beta-InSe, phosphorus at the selenium position by r2SCAN+rVV10 with HSE06 band edges => emission width at 300 K (electron capture at charge 0) 0.28 eV
Sr3TiMo2O9 (#5) by r2SCAN+U and PBEsol+U (remark: signs depend on the cell's orientation) => piezoelectric strain coefficient (d34) 2.2 pC/N, piezoelectric strain coefficient (d36) -1.3 pC/N
YPaGe2O8 (#119) by DFT (r2SCAN) => distance to the next valence band 0.00 eV
ScIrPtZn (Pmmm) by DFT (r2SCAN) => quadrupole coupling size (Zn) 4.50 MHz, highest NQR line (Zn) 1.35 MHz